DFT results

When a (101)-oriented surface of orthorhombic F3Y (Pnma) (outermost layer F, subsurface F, from the bulk band edges) is calculated with DFT (r2SCAN), the E_vac − E_VBM is 9.7 eV.